When LaOs3IrSb12 (R-3) (temperature: 300) is calculated with r2SCAN meta-GGA, the LTC in the direction of easiest heat flow at 300 K from the phonon Boltzmann equation at the r2SCAN level is 2.01 W/m-K, the κL (avg., isotopically pure, 300 K, r2SCAN-BTE) is 2.01 W/m-K, the four-phonon contribution to the total scattering rate of heat-carrying phonons at 300 K (r2SCAN) is 20 %, the phonon mean free path at which the normalized cumulative κL reaches 0.5 (BTE with r2SCAN, T = 300 K) is 9.6 nm, the a-axis lattice thermal conductivity at 300 K (r2SCAN, phonon BTE) is 2.01 W/m-K and the lattice contribution to the thermal conductivity along b at 300 K (Boltzmann transport, r2SCAN meta-GGA) is 2.01 W/m-K.

We ran r2SCAN+U on rhombohedral FeMoF6 (iron molybdenum fluoride) (R-3) and found that its net magnetic moment μ is 0.25 μB per atom.

When amorphous 69.3SnO2·20.9In2O3·9.8Ga2O3 is calculated with r2SCAN meta-GGA (remark: a learned potential made the glass), the dielectric constant κ (static) is 14.3.

We ran r2SCAN with spin–orbit coupling on Zr5FeSn3 (P63/mcm) and found that its orbital contribution to the Fe magnetic moment with spins oriented along the c axis is 0.043 Bohr magnetons and its Fe orbital moment for magnetization along the a axis is 0.044 Bohr magnetons.

We ran r2SCAN meta-GGA on orthorhombic PtSnS (platinum tin sulfide) (Pca21) and found that its second-order elastic constant C11 is 238 GPa, its second-order elastic constant C12 is 71.1 GPa, its second-order elastic constant C13 is 68.3 GPa, its second-order elastic constant C22 is 249 GPa, its second-order elastic constant C23 is 67.2 GPa and its second-order elastic constant C33 is 239 GPa.

We ran r2SCAN meta-GGA on monoclinic Sr2Sc2O5 (strontium scandium oxide) (C2/m) (same cell size and shape as Ba2Sc2O5) and found that its lowest zone-centre optic mode frequency (negative when imaginary) is 59.04 cm^-1, its mean high-frequency relative permittivity is 3.568 and its n∞ (orientational average) is 1.889.

We ran r2SCAN+rVV10 with HSE06 band edges on a tetragonal BiOCl(001)/cubic GaP(110) stack, fit 2 and found that its valence band offset Ev(BiOCl) − Ev(GaP) is -2.59 eV and its conduction band offset Ec(BiOCl) − Ec(GaP) is -1.44 eV.

We ran r2SCAN+rVV10 on orthorhombic Rb2FeGaSe4 (rubidium iron gallium selenide) (Fddd) and found that its net magnetic moment μ is 0.00 μB per atom.

When Nb3B4 (Immm) (-1% biaxial strain in the (100) plane) is calculated with DFT (PBEsol), the density of states within about 0.2 eV of the Fermi energy is 0.280 states/eV per atom, the strain-induced change in total energy is 4.272 meV atom⁻¹ and the average in-plane stress (tensile positive) is -6.610 GPa.

We ran r2SCAN with HSE06 band edges on the Zn_Ba defect in orthorhombic BaZnF4 (barium zinc fluoride) (Cmc21) and found that its (0/2−) defect level above the top of the valence band is 5.81 eV and its (0/2−) defect level below the bottom of the conduction band is 1.32 eV.

When orthorhombic YU3P4 (yttrium uranium phosphide) (Cmmm) is calculated with r2SCAN meta-GGA, the Y 4d PDOS at EF (states/eV/Y atom) is 0.41, the U 6d PDOS at EF (states/eV/U atom) is 0.29, the U 5f PDOS at EF (states/eV/U atom) is 1.25 and the P 3p PDOS at EF (states/eV/P atom) is 0.061.

When monoclinic KCuPO4·H2O (P21/c) is calculated with r2SCAN+U, the B0 is 31 GPa.